DFT results

formula & space group & method & remark & result \\
\hline
Cs$_{14}$O$_3$Te$_2$ & R$\bar{3}$m, No. 166 & r2SCAN+rVV10 & - & magnetic moment 0.00 μB per formula unit \\
Ba$_4$RhO$_6$ & R$\bar{3}$c, No. 167 & DFT-r2SCAN & - & magnetic moment 0.00 μB/formula unit \\
NaGdRuH6 & F-43m & DFT-r2SCAN & another spin order may be lower & magnetic moment 7.00 μB per formula unit \\
PdRuF$_6$ & P$\bar{3}$, No. 147 & BEEF-vdW & - & net magnetic moment 0.38 μB/formula unit \\
LaAcUO$_6$ & P3m1, No. 156 & DFT-r2SCAN & - & total spin moment 0.00 μB/formula unit \\
Cs$_2$Tl$_2$Sb & C2/c, No. 15 & r2SCAN+rVV10 & - & total spin moment 0.00 μB per formula unit \\
CaCu$_2$Si & P6$_3$/mmc, No. 194 & DFT-r2SCAN & - & magnetic moment 0.00 μB per formula unit \\
Co$_{21}$Ga$_2$B$_6$ & Fm$\bar{3}$m, No. 225 & DFT-PBEsol & - & total spin moment 20.50 μB per formula unit \\
CrNi5 & F-43m & rMS-RPBEl & not the ground state & net moment 6.55 μB/formula unit \\
CoSbTe & P2$_1$/c, No. 14 & r2SCAN+rVV10 & - & total magnetic moment per formula unit 0.00 μB \\
olivine NaYGeO$_4$ & - & DFT-r2SCAN & - & total magnetic moment 0.00 μB/formula unit \\
VCl$_2$ & Pmma, No. 51 & DFT-HSE06 & - & total spin moment 0.00 μB/formula unit \\